Computed values

When HfWGe2Si2 (P4mm) is calculated with PET-OMAD-S (machine-learned potential), the elastic constant C44 is 134.4 GPa, the Poisson's ratio ν_H in the Hill approximation is 0.229, the longitudinal wave velocity of the polycrystalline aggregate is 5.404 km/s, the isotropic aggregate V_S is 3.203 km/s and the Debye temperature Θ_D from the average sound velocity is 425.6 K.
We ran r2SCAN on BaCa2WN4 (Pmn21) (remark: has imaginary modes) and found that its frequency of the most unstable phonon mode is -27 cm^-1, its phonon cutoff frequency is 901 cm^-1 and its frequency of the highest longitudinal optical (LO) mode at the Γ point is 898 cm^-1.
When holes in Aurivillius-phase SrBi2Ta2O9 (Cmc21) is calculated with r2SCAN with spin–orbit coupling, the Seebeck coefficient at 300 K and a carrier concentration of 1e+18 cm⁻³ is 746 μV K⁻¹, the Seebeck coefficient at 300 K and a carrier concentration of 1e+19 cm⁻³ is 548 μV K⁻¹, the Seebeck coefficient at 300 K and a carrier concentration of 1e+20 cm⁻³ is 351 μV K⁻¹ and the Seebeck coefficient at 300 K and a carrier concentration of 1e+21 cm⁻³ is 165 μV K⁻¹.
We ran HSE06 with spin–orbit coupling on p-type carriers in Sc6MoO12 (R-3) and found that its maximum power factor divided by relaxation time at 300 K is 16 ×10¹⁰ W/(m K² s), its maximum power factor divided by relaxation time at 600 K is 25 ×10¹⁰ W/(m K² s) and its maximum power factor divided by relaxation time at 900 K is 29 ×10¹⁰ W/(m K² s).
We ran r2SCAN+rVV10 on NaCaScCl6 (P-31c) and found that its electron effective mass is 11.00 m_e.
We ran AM05 on La2PdAs2 (P63/mmc) and found that its D(E) averaged from about 0.2 eV below to about 0.2 eV above E_F is 0.228 states/eV per atom.
When FeCo4Ga (C2/m) is calculated with r2SCAN, the K_0 is 181 GPa.
We ran r2SCAN+rVV10 on FeTiTe2 (Pmna) and found that its distance between nearest iron atoms is 2.43 angstrom, its nearest-neighbour Fe–Te distance is 2.60 angstrom and its nearest-neighbour Fe–Ti distance is 2.63 angstrom.